Simulation summary

r2SCAN+rVV10 with HSE06 band edges run on GaN (110) [F-43m] on a CaTiO3 (001) [Pnma] substrate finished: valence offset (film less substrate) = 1.94 eV, conduction offset (film less substrate) = 1.02 eV